First-principles data

When I-42d AgInSe2(110) on Fm-3m Na2Se(110) is calculated with r2SCAN+rVV10 with HSE06 band edges, the valence band offset E_v(AgInSe2) − E_v(Na2Se) is 0.66 eV and the conduction band offset E_c(AgInSe2) − E_c(Na2Se) is -1.41 eV.
We ran r2SCAN+rVV10 on Ag2HgSnTe2Se2 [C2] and found that its elastic modulus c46 is 0.0 GPa.
We ran PET-OMat-S (machine-learned potential) on GeSi11 [No. 115] and found that its compression modulus is 85 GPa.
When PdZn2F6 [No. 162] is calculated with r²SCAN, the 1D u_rms(Zn) at 298 K is 0.091 Å, the 1D u_rms(Pd) at 298 K is 0.078 Å and the 1D u_rms(F) at 298 K is 0.107 Å.
We ran r2SCAN shifted to the HSE06 gap on SrAg2S2 [P-3m1] and found that its calculated absorption edge offset above E_g is 0.05 eV, its direct absorption onset at α = 10 μm⁻¹ is 3.43 eV, its direct-transition absorption coefficient α(589 nm) is 3.6 per μm and its maximum theoretical PV efficiency for a 0.5-micrometer-thick absorber (direct absorption only) is 24.0 %.
We ran DFT-LDA on a neutral Si vacancy (10-fold site) in ZrNi3Ge2Si2 [Pm] (32-atom cell) (remark: doubtful: a label or description may not fit the structure that was computed) and found that its density of states N(E) averaged over approximately E_F ± 0.4 eV is 0.494 states/eV per atom.
When MoZnO2 [No. 166] is calculated with HSE, the calculated energy band gap is 0.00 eV.
When a CdSe(111)A [F-43m]/Bi2Te2S(0001) [R-3m] junction is calculated with r2SCAN+rVV10, the work of interfacial separation is 0.35 J/m² and the shortest distance across the interface is 3.22 Å.